DFT results

formula; space group; method; remark; result
Au3Ag5(221); Cmmm, no. 65; DFT (r2SCAN); -; work function Φ 4.7 eV
WCo2Ge3; P-4m2, no. 115; hybrid DFT (HSE06); doubtful: it includes the strain energy of another functional's geometry; enthalpy of formation 0.1 eV/atom